monoclinic Ir2La5 (#15) was studied in r²SCAN (remark: the magnetic order is undecided), where its magnetic moment equals 0.35 μB per formula unit.
Within DFT-LDA, tetragonal VHfO4 (#109) is found to have a total spin moment of 1.00 μB/formula unit.
Within r²SCAN, Hf2Pd2Au (Cmcm) is found to have a magnetic moment of 0.00 μB per formula unit.
Within r²SCAN, LiYb2ZnIn2 (P-6m2) is found to have a magnetic moment per formula unit of 0.00 μB.
Within r²SCAN, Al2O3 (Pna21) is found to have a net magnetic moment of 0.00 μB per formula unit.
monoclinic VLa4P2Se (#10) was studied in GGA-PBEsol (remark: not the ground state), where its total spin moment equals 3.70 μB per formula unit.
Within r²SCAN, rhombohedral Al4Hf2C5 (#166) is found to have a magnetic moment per formula unit of 0.00 μB.
Within r2SCAN+rVV10, monoclinic MnSb2Se5 (#14) (remark: the magnetic order is undecided) is found to have a magnetic moment per formula unit of 3.16 μB.
Within DFT-LDA, cubic RuTl3F6 (#225) (remark: another spin order may be lower) is found to have a net moment per formula unit of 1.0 μB.
Na2LiMn(CO3)(PO4) (P1) was studied in r2SCAN+U, where its total magnetization equals 0.00 μB per formula unit.
Within HSE, tetragonal Pt9FeW2 (#123) (remark: another spin order may be lower) is found to have a net magnetic moment of 1.93 μB per formula unit.
Within HSE06+D3, rock-salt titanium(III) nitride is found to have a total magnetic moment of 0.00 μB/formula unit.
Within GGA-PBE, hexagonal Co12Lu2As7 (#174) (remark: another spin order may be lower) is found to have a total spin moment of 5.44 μB/formula unit.
orthorhombic BiCaO2Cl (#63) was studied in r2SCAN+rVV10, where its magnetic moment equals 0.00 μB/formula unit.
trigonal Zr2N2S (#164) was studied in r²SCAN, where its net moment equals 0.00 μB/formula unit.
Within GGA-PBEsol, orthorhombic Rh3Fe2MnZr6 (#65) (remark: doubtful: it relaxed to a cell whose proportions differ from the given one's by over 8%; another spin order may be lower) is found to have a total spin moment of 1.40 μB per formula unit.